Simulation summary

Crystal  Symmetry  Case  Functional  Remark  Theoretical band gap [eV]  measured
rocksalt CaS  #225  pressure: 1 GPa  GW (G0W0 from PBE)  -  3.98  CaS (Fm-3m) at ambient pressure: band gap = 4.4 eV
SnK2Te5  #140  -  HSE06  -  1.04  -
ThCo  R-3m  -  r²SCAN  -  0.00  -
Al2HgAg2Se5  #5  -  HSE06  -  1.67  -
chalcopyrite GaCuTe2  -  -  HSE06  -  1.32  band gap = 1.24 eV (300 K, p-type)
rocksalt CaO  #225  pressure: 12 GPa  GW (G0W0 from PBE)  -  5.88  CaO (Fm-3m) at ambient pressure: band gap = 6.9 eV (direct, optical)
spinel Al2CdS4  #227  -  PBEsol  -  2.51  Al2CdS4 (tetragonal, I-4): band gap = 4.2 eV (approximate)
InAc2Se4Cl  #12  -  HSE06  -  1.12  -
AuKF6  #166  -  PBEsol  doubtful  2.10  -
YLiTe2  #166  -  an optimally tuned hybrid with spin-orbit coupling  -  1.75  -
CsAgF2  P4/mmm  -  mBJ  -  4.13  -
AgCs2P  #63  -  r²SCAN  -  1.22  -
AlInS3  #161  -  HSE06  -  2.56  -
Al2BaF8  #12  -  HSE06  -  9.61  -
SnHfPb2O6  #12  -  PBE  -  2.41  -
ZrCaF6  #63  -  HSE06  -  9.21  -